Computed values

1. MgVGe in P4/nmm: r2SCAN V/N 17.0 Å3/atom
2. Hf2TiN2 in Pnma: r2SCAN Re εr at 633 nm wavelength -3.2, imaginary dielectric function ε2(633 nm) 18